crystal & symmetry & system & method & remark & result \\
\hline
Zr$_4$C$_2$Te & R$\bar{3}$m, no. 166 & - & DFT-r2SCAN & - & Im ε$_{inter}$ at ħω = 0.5 eV 16; Im ε$_{inter}$ at ħω = 0.75 eV 39; Im ε$_{inter}$ at ħω = 1 eV 39; Im ε$_{inter}$ at ħω = 1.25 eV 34; Im ε$_{inter}$ at ħω = 1.5 eV 23; Im ε$_{inter}$ at ħω = 2 eV 12 \\
SrCa$_7$Mn$_5$Ti$_3$O$_{22}$ & P1, no. 1 & - & r2SCAN+U & - & m$_e$* (DOS) 1.1 mₑ; effective density of states in the conduction band at room temperature 2.7e+19 per cm³; E(next same-spin CB) − E(lowest CB) 0.34 eV; energy separation to the opposite-spin conduction band minimum 1.06 eV; effective hole mass 3.3 mₑ; DOS effective mass m*$_{DOS}$ (holes) 2.0 mₑ \\
AgCuHgGeS$_4$ & I$\bar{4}$, no. 82 & - & DFT-r2SCAN & - & mean Ag Bader volume 21.4 Å3; mean Cu Bader volume 13.8 Å3; mean Hg Bader volume 24.4 Å3; mean Ge Bader volume 13.5 Å3; mean S Bader volume 24.5 Å3 \\
Eu$_3$BiV$_4$O$_{16}$ & C222, no. 21 & - & DFT-r2SCAN & - & E$_{form}$ -2.76 eV atom⁻¹ \\
CrAuSe$_4$ & P2/m, no. 10 & - & mBEEF & - & cell volume per atom 23.2 Å^3/atom \\
Ba$_2$YTaO$_6$ (barium yttrium tantalate) & I4/m, no. 87 & at a temperature of 300 K & DFT-r2SCAN & - & κ$_L$ 2.1 W/(m K); monoisotopic lattice thermal conductivity 2.1 W/(m K); phonon thermal conductivity κ$_{ph}$ in grains of size 100 nm 2.0 W/(m K); lattice heat diffusivity 0.90 mm²/s; constant-volume volumetric heat capacity ρc_v 2.29 MJ/(m³ K); anharmonic linewidth/frequency (heat-capacity-weighted, %) 4.6 \\
YPt$_2$Al & P6$_3$/mmc, no. 194 & - & DFT-r2SCAN & - & electronic DOS at the Fermi energy 0.49 per eV per atom \\
Ta$_2$Re & I4/mmm, no. 139 & - & DFT-r2SCAN & - & compression modulus 262 GPa \\
La4Mg3Zn & P4/mmm & - & DFT-r2SCAN & - & orbital-resolved DOS at E$_F$ for La 5d (eV⁻¹ per La atom) 1.55; orbital-resolved DOS at E$_F$ for La 4f (eV⁻¹ per La atom) 0.11; orbital-resolved DOS at E$_F$ for Zn 3d (eV⁻¹ per Zn atom) 0.019 \\
SrCuSbOSe$_2$ & P2$_1$/m, no. 11 & - & DFT-r2SCAN & - & electron effective mass 0.42 mₑ \\
Si$_2$H$_2$Cl$_4$ & P2$_1$/c, no. 14 & - & rVV10 & - & lowest zone-centre optic mode frequency (negative when imaginary) 35.99 cm^-1 \\
Ca$_7$Sb$_3$N$_2$ & I4/mmm, no. 139 & - & DFT-PBEsol & - & modulus of rigidity 33 GPa; E-modulus 82 GPa \\
C$_{24}$H$_{32}$CuN$_8$O$_4$S$_2$ & P$\bar{1}$, no. 2 & - & r2SCAN+rVV10 shifted to the HSE06 gap & - & RI at 589 nm (vibration direction 19° from b) 1.64; 589 nm refractive index along an indicatrix axis inclined at 43° to a 1.72; n (λ = 589 nm, E at 42° to c) 1.86 \\
CoNi3Cu2 & P3m1 & - & PBEsol+DMFT & - & largest long-lived d-shell local moment in the paramagnetic state 1.027 μ_B; highest instantaneous on-site magnetic moment of the d electrons 1.683 μ_B; m*/m$_{band}$ 2.316 \\
α-MoB(001) contact on half-Heusler NdPdBi(100) & - & - & r2SCAN+rVV10 with HSE06 band edges & this method failed a lab check: a barrier's change between two metals on one substrate; 4f levels left out & electron injection barrier 0.29 eV; hole injection barrier -0.08 eV \\
VGaF6 & R-3 & +2.25% biaxial strain in the (0001) plane, other dimensions held & LDA+U & - & highest spin magnetic moment among all atomic sites 1.845 μ_B \\
SrY3Te4 & Pm-3m & - & r2SCAN+rVV10 & - & magnetization M 0.00 μB/atom \\
LaScSi & I4/mmm, no. 139 & - & DFT-PBEsol & - & cell volume per atom 24.3 Å^3/atom \\
KTlB$_2$Cl$_8$ & R$\bar{3}$, no. 148 & - & r2SCAN+rVV10 & - & energy above hull (E$_{hull}$) 0.0 meV per atom; atomization energy per atom 3.61 eV atom⁻¹; mass per unit volume 3.03 g/cm^3; formation enthalpy with spin-orbit coupling -1.391 eV atom⁻¹ \\
(La$_2$O$_3$)$_{0.353}$(HfO$_2$)$_{0.331}$(ZrO$_2$)$_{0.23}$(Sc$_2$O$_3$)$_{0.086}$ glass & - & - & r2SCAN+rVV10 & a learned potential made the glass & dens. 6.54 g/cm^3 \\
LaCuTe & P4/nmm, no. 129 & in the LaAuTe lattice & PET-OMat-S (machine-learned potential) & without LO-TO splitting & highest Γ-point phonon frequency 128 cm^-1 \\
Heusler MgPd$_2$Sb & - & - & DFT-PBEsol & - & cell volume per atom 16.8 Å^3/atom \\
Ba2InMoO6 & I4/mmm & - & r2SCAN+U & - & bulk/shear modulus ratio 1.89; compressional wave velocity 6.21 km s⁻¹; shear sound velocity 3.46 km s⁻¹; average acoustic velocity 3.85 km s⁻¹; Debye temperature (Θ$_D$) 474 K; glass limit of κ$_{lat}$ 1.2 W/(m K) \\
AgCuAl$_2$S$_4$ & I$\bar{4}$, no. 82 & - & BSE on r2SCAN & - & S K-edge linear dichroism 0.05 Mb; BSE core-exciton binding energy of the first S K-edge peak -0.7 eV \\
ordered Ga$_{0.25}$Al$_{0.75}$N & P$\bar{4}$3m, no. 215 & at a temperature of 600 K & DFT-r2SCAN & - & median heat-carrier MFP 73 nm; median group velocity of heat-carrying phonons 5.2 km s⁻¹; median τ of heat-carrying phonons 14 ps \\
NiZrF$_6$ & Fm$\bar{3}$m, no. 225 & - & DFT-HSE06 & - & maximum magnitude of the atomic-sphere moment μ(Ni) 1.78 μ_B \\
GaAl4Sb5 & Imm2 & - & r2SCAN+SOC & The undoped crystal's own electrons and holes change the coefficient by 10 μV/K or more up to 10¹⁸ per cm³ at 900 K, and the second set's often at heavier doping and lower temperature too. Those values hang on the gap, and on giving electrons and holes the same relaxation time. r2SCAN usually makes a gap too narrow. HSE06 gives these bands a gap of 1.38 eV & σ/τ at zero doping and T = 600 K 0.00016 ×10¹⁸ per Ω m s; σ/τ at zero doping and T = 900 K 0.011 ×10¹⁸ per Ω m s \\
Mg$_2$LaSi$_2$ & P4/mmm, no. 123 & neutral Si$_{\mathrm{Mg}}$ center, pure-element reservoirs, 40-atom supercell & DFT-HSE06 & doubtful: it includes the strain energy of another functional's geometry & defect formation enthalpy ΔH$_f$ 1.28 eV \\
ScMgZr$_2$ & Pmm2, no. 25 & - & DFT-r2SCAN & - & magnitude of the Mg quadrupole coupling constant 7.64 MHz; highest pure quadrupole resonance frequency of magnesium 2.21 MHz \\
ordered BaS$_{0.25}$Se$_{0.75}$ & Cmmm, no. 65 & (100) in-plane biaxial strain of +1.2% & PET-OMAD-S+D3(BJ) (machine-learned potential) & - & elastic strain energy 2.244 meV per atom; mean in-plane stress σ$_∥$ (positive = tensile) 0.893 GPa \\
Rb$_3$Ba$_4$AgHf$_2$Zr$_2$Nb$_4$O$_{24}$ & Cmm2, no. 35 & - & DFT-r2SCAN & - & mass per unit volume 6.60 g/cm^3; signed distance to the hull of all other phases (positive above) 23 meV per atom; atomization energy per atom 6.38 eV atom⁻¹ \\
Na2PdO2 & Immm & interstitial Na & r2SCAN with HSE06 band edges & further charges may be stable & full width at half maximum of the emission band at room temperature for hole capture at charge 0 0.59 eV \\